HSE06 + spin-orbit coupling run on Ba2InSbSe5 [Cmc21] finished: undoped conductivity over relaxation time (a, 900 K) = 0.0018 ×10¹⁸ per Ω m s, undoped conductivity over relaxation time (b, 900 K) = 0.00014 ×10¹⁸ per Ω m s, undoped conductivity over relaxation time (c, 900 K) = 0.00062 ×10¹⁸ per Ω m s
r2SCAN run on titanium diantimonide (TiSb2) [I4/mcm] finished: mean phonon frequency (Ti) = 223 cm-1, mean phonon frequency (Sb) = 118 cm-1
r2SCAN run on HoCuGe [P63mc] finished: electrons per atom (filled shells, Ho 5d) = 2.2, band centre from the Fermi level (filled shells, Ho 5d) = -3.10 eV, electrons per atom (filled shells, Cu 3d) = 9.7, band centre from the Fermi level (filled shells, Cu 3d) = -3.69 eV, electrons per atom (filled shells, Ge 4s) = 1.4, band centre from the Fermi level (filled shells, Ge 4s) = -9.25 eV
r2SCAN run on CmHSe [P-6m2] finished: mean electron effective mass = 0.46 m_e
r²SCAN+rVV10 run on GdNbO4 (22-1) [C2/c]/Bi4O7 (010) [P-1] interface finished: work of separation = 1.22 J/m², shortest distance across = 2.31 Å, interface dipole = 1.70 eV
r2SCAN run on Ta4WRu3 [I4/mmm] finished: colour CIELAB (L*) = 80, colour CIELAB (a*) = -2, colour CIELAB (b*) = -3, colour CIELAB (C*) = 4
r2SCAN run on AgScTiS4 [Imma] finished: formation energy = -1.47 eV/atom
r2SCAN run on Ta2Pd [Fmmm] finished: quadrupole coupling size (Pd) = 41.9 MHz, highest NQR line (Pd) = 12.3 MHz
r2SCAN run on Ca2Pd3InGe4 [P-4m2] finished: interband ε2 (0.5 eV) = 76, interband ε2 (0.75 eV) = 39, interband ε2 (1 eV) = 25, interband ε2 (1.25 eV) = 20, interband ε2 (1.5 eV) = 16, interband ε2 (2 eV) = 9.7
r2SCAN run on CaLaAu4Zn2 [P4/mmm] finished: unscreened plasma energy of free electrons = 5.43 eV, lowest plasmon = 11.77 eV, plasmonic quality −ε1/ε2 at 633 nm = 1.4, sunlight absorbed by an opaque piece = 26 %, daylight through a 10 nm film = 37 %, width of hyperbolic range = 0.00 eV
r2SCAN run on Ca3MgAu2 [Immm] finished: field gradient Vzz (Mg) = 0.47 ×10²¹ V/m², field gradient's asymmetry (Mg) = 0.69, quadrupole coupling size (Mg) = 2.27 MHz, highest NQR line (Mg) = 0.633 MHz
r²SCAN + spin-orbit coupling run on Ag2GeSeS2 [Cmc21] (remark: The undoped crystal's own electrons and holes change the coefficient by 10 μV/K or more up to 10¹⁹ per cm³ at 900 K, and the second set's often at heavier doping and lower temperature too. Those values hang on the gap, and on giving electrons and holes the same relaxation time. r2SCAN usually makes a gap too narrow. HSE06 gives these bands a gap of 1.45 eV) finished: undoped Seebeck coefficient with scattering by density of states (600 K) = -635 μV/K, undoped Seebeck coefficient with scattering by density of states (900 K) = -408 μV/K
r2SCAN run on Ta2FeNiSn2 [I-42d] finished: field gradient Vzz (Ni) = -0.78 ×10²¹ V/m², field gradient's asymmetry (Ni) = 0.00, quadrupole coupling size (Ni) = 3.05 MHz, highest NQR line (Ni) = 1.53 MHz, field gradient Vzz (Sn) = -2.76 ×10²¹ V/m², field gradient's asymmetry (Sn) = 0.90
r²SCAN+U run on Ba3Bi2FeO9 [P-3m1], at 300 K finished: median free path (heat carriers) = 3.0 nm, median speed (heat carriers) = 2.7 km/s, median lifetime (heat carriers) = 1.5 ps
r²SCAN+rVV10 run on ordered Cd0.5Zn0.5Se [I-42d], at 300 K finished: lattice thermal conductivity (a) = 5.8 W/(m K), lattice thermal conductivity (b) = 5.8 W/(m K), lattice thermal conductivity (c) = 5.3 W/(m K)
r2SCAN run on K3ErY2O6 [C2/m] finished: hole mass (along a) = 1.7 m_e, hole mass (along b) = 1.8 m_e, hole mass (normal to the ab plane) = 7.0 m_e
PBEsol run on AlGa3P2Sb2 [C2], -3% biaxial strain in the (100) plane finished: volume = 23.2 Å³/atom
r²SCAN+rVV10 with HSE06 band edges run on I4/mmm Ca4As2O(001) on Fd-3m Ge(100) finished: valence offset (film less substrate) = -0.976 eV, conduction offset (film less substrate) = 0.212 eV
PBEsol run on Au4Zn2Al [I4/mmm] finished: formation energy = -0.23 eV/atom
r2SCAN run on ZrGa2Al [P4/mmm] finished: mean Bader charge (Zr) = 1.14 e, mean Bader charge (Ga) = -0.73 e, mean Bader charge (Al) = 0.31 e
r²SCAN+rVV10 shifted to the HSE06 gap run on CsRbPbBr4 [I4mm] finished: refractive index at long wavelengths = 1.88, electronic permittivity = 3.55, refractive index at 589 nm = 2.00, birefringence at long wavelengths = 0.067, birefringence at 589 nm = 0.136, Abbe number = 7.6
HSE06+D3(BJ) run on PdNO2Br6 [Cmmm], at 1.5 GPa finished: lowest optical phonon at the zone centre (negative if imaginary) = -70.87 cm⁻¹
r²SCAN with HSE06 band edges run on kiddcreekite (Cu6SnWS8), point defect V_Cu, in the growth that favours it most (remark: further charges may be stable) finished: formation energy with Fermi level at valence band top (charge -1) = 1.24 eV
r²SCAN+U run on Sr4CoTaO8 [Cmmm] finished: rms displacement at 298 K (Ta, a) = 0.049 Å, rms displacement at 298 K (Ta, b) = 0.058 Å, rms displacement at 298 K (Ta, c) = 0.049 Å, rms displacement at 298 K (O, a) = 0.082 Å, rms displacement at 298 K (O, b) = 0.078 Å, rms displacement at 298 K (O, c) = 0.082 Å
r2SCAN run on BaBiO2I [Cmcm], (130) face, outermost layer BaBiO2I, subsurface BaBiO2I finished: tensile surface stress averaged over directions = 0.3 N/m
r²SCAN+D3(BJ) run on LiScTe2 [Pmma] finished: volume = 25.5 Å³/atom
r²SCAN+rVV10 run on MnNbS5 [P21/m] (remark: has imaginary modes; without LO-TO splitting) finished: highest zone-center phonon frequency = 540 cm-1
r²SCAN+U run on CuCo3(PO4)4 [Pm] finished: energy above hull = 82 meV/atom, density = 3.78 g/cm³
r²SCAN + spin-orbit coupling run on ScSb3S6 [P21/m] (remark: The undoped crystal's own electrons and holes change the coefficient by 10 μV/K or more up to 10¹⁸ per cm³ at 900 K, and the second set's often at heavier doping and lower temperature too. Those values hang on the gap, and on giving electrons and holes the same relaxation time. r2SCAN usually makes a gap too narrow. HSE06 gives these bands a gap of 1.38 eV) finished: undoped conductivity over relaxation time (best conducting, 600 K) = 0.00071 ×10¹⁸ per Ω m s, undoped conductivity over relaxation time (best conducting, 900 K) = 0.024 ×10¹⁸ per Ω m s, undoped conductivity over relaxation time (second, 600 K) = 0.00066 ×10¹⁸ per Ω m s, undoped conductivity over relaxation time (second, 900 K) = 0.024 ×10¹⁸ per Ω m s, undoped conductivity over relaxation time (third, 600 K) = 0.00024 ×10¹⁸ per Ω m s, undoped conductivity over relaxation time (third, 900 K) = 0.0082 ×10¹⁸ per Ω m s
r2SCAN run on Co2Ni5Pt2 [C2/m] finished: nearest neighbours (Co–Ni) = 2.43 Å, nearest neighbours (Ni–Ni) = 2.50 Å, nearest neighbours (Ni–Pt) = 2.52 Å
HSE06 run on Sr4AuN2I [R-3m], point defect Te_I, 1 in 4 (remark: doubtful: a hybrid seldom loses a moment, so this one has probably kept a false state from its start) finished: calculated widest gap near the Fermi level = 1.197 eV, calculated gap between filled and empty levels = 0.000 eV, net spin moment of the cell = 0.000 μB, largest spin moment on one atom = 0.000 μB
r²SCAN + spin-orbit coupling run on RaMn(PO4)2 [C2/m] finished: magnetic anisotropy constant = 0.040 MJ/m³, magnetic anisotropy energy = 0.040 meV per magnetic atom